crystal & symmetry & method & remark & magnetic moment [μB per formula unit] \\
\hline
SrZnMnF₇ (strontium zinc manganese fluoride) & C2 & PBE+U & another spin order may be lower & 4.0 \\
KFe₂As₂ (potassium iron arsenide) & I4/mmm & SCAN & doubtful: it relaxed to a cell whose proportions differ from the given one's by over 8%; other calculations of this phase find no net moment & 3.13 \\
TlMnFeCl5 & P-1 & r2SCAN+U+rVV10 & - & 0.00 \\
Na₃Hg₆Sn₄F₂₃ (sodium mercury tin fluoride) & P1 & DFT (r2SCAN) & - & 0.00 \\
YCoSi₃ (yttrium cobalt silicide) & I4mm & DFT-PBEsol & - & 0.00 \\
TaNiAs & Pnma & r2SCAN+rVV10 & - & 0.00 \\
ClF₈P & Pcca & r2SCAN+rVV10 & - & 0.00 \\
NaMn2Te3 & C2/m & DFT (r2SCAN) & - & 0.00 \\
LiZn₂InS₄ (lithium zinc indium sulfide) & I-4 & r2SCAN+rVV10 & - & 0.00 \\
CrTi₂HfN₄ (chromium titanium hafnium nitride) & R3m & OFR2 & another spin order may be lower & 2.14 \\
CsCuF₃ (cesium copper fluoride) & P4/mbm & TASK & - & 0.01 \\
Fe-Ru-Co-Al compound FeRu₄CoAl₆ & Amm2 & hybrid DFT (HSE06) & not the ground state & 3.74 \\
hexagonal Mg₃BN₃ & - & DFT (r2SCAN) & - & 0.00 \\
RbICl4 & I4/mcm & DFT-PBE & - & 0.00 \\
CoV₂O₆ (cobalt vanadium oxide) & C2/c & r2SCAN+U & the magnetic order is undecided & 3.00 \\
Hf₂SiAs₂Te & P-4m2 & DFT (r2SCAN) & - & 0.00 \\
AuIn2 & C2/m & DFT-PBE & - & 0.00 \\
Mo₅Ni₃Si₆N₁₂F₁₂ & Pm & r2SCAN+rVV10 & the magnetic order is undecided & 0.00 \\
NaRbGe₂I₆ & R3 & DFT (r2SCAN) & - & 0.00 \\
Sr₂GdMoO₆ (strontium gadolinium molybdenum oxide) & P2₁/c & r2SCAN+U & - & 0.00 \\
La-Fe-Ir-Sn compound LaFeIrSn₂ & I-4m2 & DFT (LDA) & not the ground state & 2.01 \\
Ca₂ZnP₂ (calcium zinc phosphide) & Cmc2₁ & DFT (r2SCAN) & - & 0.00 \\
Fe₃CoNi₂B₆ (iron cobalt nickel boride) & Amm2 & DFT-PBE & another spin order may be lower & 2.49 \\
DyFeO3 & Pnma & DFT-PBE & in its own antiferromagnetic order; 4f moments left out & 0.00 \\
Nb-Fe-Pt compound Nb₃Fe₈Pt & R3m & DFT (r2SCAN) & - & 16.99 \\
Pd₆Ag₂S (palladium silver sulfide) & Fm-3m & DFT (r2SCAN) & - & 0.00 \\
BaS₂ (barium sulfide) & C2/c & DFT-PBE & - & 0.00 \\
LiScO (lithium scandium oxide) & P4/nmm & vdW-DF3-opt2 & - & 0.00 \\
Ni-Pt-Ga-Al compound Ni₃PtGa₃Al & R3 & DFT (r2SCAN) & - & 0.00 \\
Na2W2O7 & C2/m & DFT-PBE & - & 0.00 \\
Y2MgS4 & Cmc21 & DFT (r2SCAN) & - & 0.00 \\
Mn2CoZn & P4mm & DFT (LDA) & - & 6.29 \\